Calculated properties

| compound | space group | case | theory | result |
|---|---|---|---|---|
| orthorhombic Hf-Pd-Cu compound HfPdCu2 | Pmmn | - | r2SCAN | elastic stiffness C11 269 GPa; elastic stiffness C12 118 GPa; elastic stiffness C13 96.8 GPa; elastic stiffness C22 233 GPa; elastic stiffness C23 132 GPa; elastic stiffness C33 257 GPa |
| rhombohedral Al6C3N2 | R-3m | n-type conduction | HSE06 with spin–orbit coupling | Seebeck coefficient S at T = 600 K and doping concentration 1e+18 cm⁻³ -278 μV/K; Seebeck coefficient S at T = 600 K and doping concentration 1e+19 cm⁻³ -346 μV/K; Seebeck coefficient S at T = 600 K and doping concentration 1e+20 cm⁻³ -208 μV/K; Seebeck coefficient S at T = 600 K and doping concentration 1e+21 cm⁻³ -42 μV/K |
| Mn2Ir | Cmcm | - | r2SCAN | calculated band gap 0.0 eV |
| orthorhombic In2PaTaO8 (indium protactinium tantalum oxide) | Cmmm | - | r2SCAN | ΔE_f -2.8 eV per atom |